At the r2SCAN+rVV10 shifted to the HSE06 gap level, CsRbGeO<sub>2</sub>Se in C2/m shows a direct absorption edge (α = 1 μm⁻¹) of 4.06 eV, a calculated offset of the absorption onset above the band gap of 0.22 eV, a direct absorption edge (α = 10 μm⁻¹) of 5.25 eV, a coefficient of direct absorption for 589 nm light of 0.00 per μm and a theoretical maximum power conversion efficiency of a 0.5 μm thick solar cell from direct absorption of 0.1 %.
At the r2SCAN+rVV10 shifted to the HSE06 gap level, C<sub>4</sub>H<sub>9</sub>CuNO<sub>3</sub> in P2<sub>1</sub>/c shows a direct absorption edge (α = 1 μm⁻¹) of 4.14 eV, a calculated offset of the absorption onset above the band gap of 0.02 eV, a direct absorption edge (α = 10 μm⁻¹) of 4.14 eV, a coefficient of direct absorption for 589 nm light of 0.00 per μm and a theoretical maximum power conversion efficiency of a 0.5 μm thick solar cell from direct absorption of 0.0 %.
According to r2SCAN shifted to the HSE06 gap, Al(IO3)3 in P63 has a direct absorption edge (α = 1 μm⁻¹) of 5.06 eV, a calculated offset of the absorption onset above the band gap of 0.12 eV, a direct absorption edge (α = 10 μm⁻¹) of 5.19 eV, a coefficient of direct absorption for 589 nm light of 0.00 per μm and a theoretical maximum power conversion efficiency of a 0.5 μm thick solar cell from direct absorption of 0.0 %.
At the r2SCAN shifted to the HSE06 gap level, K<sub>4</sub>UO<sub>2</sub>(CO<sub>3</sub>)<sub>3</sub> in C2/c shows a direct absorption edge (α = 1 μm⁻¹) of 4.26 eV, a calculated offset of the absorption onset above the band gap of 0.00 eV, a direct absorption edge (α = 10 μm⁻¹) of 5.04 eV, a coefficient of direct absorption for 589 nm light of 0.00 per μm and a theoretical maximum power conversion efficiency of a 0.5 μm thick solar cell from direct absorption of 0.0 %.
According to r2SCAN+rVV10 shifted to the HSE06 gap, C<sub>4</sub>H<sub>4</sub>BrCuO<sub>4</sub>PS in P2<sub>1</sub>/c has a direct absorption edge (α = 1 μm⁻¹) of 3.42 eV, a calculated offset of the absorption onset above the band gap of 0.14 eV, a coefficient of direct absorption for 589 nm light of 0.00 per μm and a theoretical maximum power conversion efficiency of a 0.5 μm thick solar cell from direct absorption of 1.7 %.
According to r2SCAN+rVV10 shifted to the HSE06 gap, C7H8O4 in P21/c has a direct absorption edge (α = 1 μm⁻¹) of 6.37 eV, a calculated offset of the absorption onset above the band gap of 0.09 eV, a direct absorption edge (α = 10 μm⁻¹) of 7.19 eV, a coefficient of direct absorption for 589 nm light of 0.00 per μm and a theoretical maximum power conversion efficiency of a 0.5 μm thick solar cell from direct absorption of 0.0 %.
At the r2SCAN+rVV10 shifted to the HSE06 gap level, Rb<sub>2</sub>SrCl<sub>6</sub> in C2/m shows a direct absorption edge (α = 1 μm⁻¹) of 4.22 eV, a calculated offset of the absorption onset above the band gap of 0.01 eV, a direct absorption edge (α = 10 μm⁻¹) of 4.26 eV, a coefficient of direct absorption for 589 nm light of 0.00 per μm and a theoretical maximum power conversion efficiency of a 0.5 μm thick solar cell from direct absorption of 0.0 %.
According to r2SCAN shifted to the HSE06 gap, Sr(IO3)2·H2O in C2/c has a direct absorption edge (α = 1 μm⁻¹) of 5.23 eV, a calculated offset of the absorption onset above the band gap of 0.17 eV, a direct absorption edge (α = 10 μm⁻¹) of 5.29 eV, a coefficient of direct absorption for 589 nm light of 0.00 per μm and a theoretical maximum power conversion efficiency of a 0.5 μm thick solar cell from direct absorption of 0.0 %.
According to r2SCAN shifted to the HSE06 gap, YAM (yttrium aluminium monoclinic) has a direct absorption edge (α = 1 μm⁻¹) of 6.17 eV, a calculated offset of the absorption onset above the band gap of 0.13 eV, a direct absorption edge (α = 10 μm⁻¹) of 6.86 eV, a coefficient of direct absorption for 589 nm light of 0.00 per μm and a theoretical maximum power conversion efficiency of a 0.5 μm thick solar cell from direct absorption of 0.0 %.
According to r2SCAN+U shifted to the HSE06 gap, Na<sub>2</sub>Co(HPO<sub>3</sub>)<sub>2</sub> in P2<sub>1</sub>2<sub>1</sub>2<sub>1</sub> has a direct absorption edge (α = 1 μm⁻¹) of 5.10 eV, a calculated offset of the absorption onset above the band gap of 0.19 eV, a direct absorption edge (α = 10 μm⁻¹) of 5.90 eV, a coefficient of direct absorption for 589 nm light of 0.00 per μm and a theoretical maximum power conversion efficiency of a 0.5 μm thick solar cell from direct absorption of 0.0 %.
According to r2SCAN shifted to the HSE06 gap, CaPd(CO<sub>3</sub>)<sub>2</sub> in R-3 has a direct absorption edge (α = 1 μm⁻¹) of 3.37 eV, a calculated offset of the absorption onset above the band gap of 0.08 eV, a direct absorption edge (α = 10 μm⁻¹) of 4.18 eV, a coefficient of direct absorption for 589 nm light of 0.00 per μm and a theoretical maximum power conversion efficiency of a 0.5 μm thick solar cell from direct absorption of 1.1 %.